{"compound": "VPt3Se6Te2", "space_group": "P3m1", "method": "LDA", "remark": "another spin order may be lower", "net magnetic moment [μB per formula unit]": 1.54}
{"compound": "Ca2LaRh2O7", "space_group": "Cmc2_1", "method": "r²SCAN+rVV10", "remark": "the magnetic order is undecided", "net magnetic moment [μB per formula unit]": 1.00}
{"compound": "Pd9In2Sn", "space_group": "P4/mmm", "method": "r²SCAN", "net magnetic moment [μB per formula unit]": 0.00}
{"compound": "BaEuIrZn6", "space_group": "P3m1", "method": "LDA+U", "remark": "another spin order may be lower", "net magnetic moment [μB per formula unit]": 7.10}
{"compound": "RbGdCl4", "space_group": "P-1", "method": "r²SCAN+rVV10", "net magnetic moment [μB per formula unit]": 0.00}
{"compound": "half-Heusler HfNiSn", "space_group": "F-43m", "method": "r²SCAN", "net magnetic moment [μB per formula unit]": 0.00}
{"compound": "Fe3Ge", "space_group": "Pm-3m", "method": "BLYP", "net magnetic moment [μB per formula unit]": 6.50}
{"compound": "perovskite KCuF3", "space_group": "I4/mcm", "method": "r²SCAN", "remark": "in its own antiferromagnetic order", "net magnetic moment [μB per formula unit]": 0.00}
{"compound": "Ca4FeTaO8", "space_group": "Cmmm", "method": "GGA-PBEsol", "remark": "another spin order may be lower", "net magnetic moment [μB per formula unit]": 1.00}
{"compound": "CsLiPbS2", "space_group": "I-4m2", "method": "r²SCAN", "net magnetic moment [μB per formula unit]": 0.00}
{"compound": "CsCN", "space_group": "R3m", "method": "r²SCAN", "net magnetic moment [μB per formula unit]": 0.00}